DFT results

- Sm2Te3O12 in No. 164, element: O: DFT (r2SCAN) energy of a vacancy of O in a face 0.31 eV